According to PBEsol+SOC, L12 MnNi₃ has a net moment per formula unit of 4.51 μB.
According to r²SCAN, PtRhO4 in P21/c (remark: the magnetic order is undecided) has a net moment per formula unit of 1.00 μB.
At the r2SCAN+rVV10 level, rhombohedral Ni₇GeC₃₂O₃₂ in R3 (remark: the magnetic order is undecided) shows a net moment per formula unit of 2.00 μB.
At the r²SCAN level, tetragonal ZnGa₂GeAs₄ in I4̄2m shows a net moment per formula unit of 0.00 μB.
According to r2SCAN+rVV10, BiCuTiO4 in Cmme has a net moment per formula unit of 0.00 μB.
At the HSE level, triclinic SrMgBeN₂ in P1̄ shows a net moment per formula unit of 0.00 μB.
According to LDA+U+SOC, cubic KRbU₂O₆ in Fm3̄m (remark: other calculations of this phase find no net moment) has a net moment per formula unit of 1.21 μB.
According to r²SCAN, Y2CuSi3 in Fmmm has a net moment per formula unit of 0.00 μB.
According to r2SCAN+rVV10, tetragonal Mg₂Zn₃SeS₄ in I4̄m2 has a net moment per formula unit of 0.00 μB.
According to HSE, monoclinic Pt₂BPS₂ in P2₁ has a net moment per formula unit of 0.00 μB.
According to r²SCAN, tetragonal CaOs₂Si₂ in I4/mmm has a net moment per formula unit of 0.00 μB.
At the PBEsol+U+SOC level, trigonal Eu₂ZnH₆ in P3̄m1 (remark: another spin order may be lower) shows a net moment per formula unit of 13.92 μB.
At the r2SCAN+rVV10 level, orthorhombic Ag₂HgSnSe₄ in Pmn2₁ shows a net moment per formula unit of 0.00 μB.
According to r²SCAN, cubic CoNi₃Mn₄ in Im3̄m has a net moment per formula unit of 18.98 μB.
According to LDA, trigonal MnTiAsBi in P3m1 (remark: another spin order may be lower) has a net moment per formula unit of 3.68 μB.
According to r2SCAN+rVV10, rhombohedral Sn₄O₃S in R3 has a net moment per formula unit of 0.00 μB.